DFT results

Q: What does r2SCAN+rVV10 give for Br6 Sb1 Tl1 in C2/c?
A: The formation energy is -0.6 eV per atom.

Q: What does r²SCAN give for LiSrYMg3N4 in P3m1?
A: The formation energy is -1.0 eV per atom.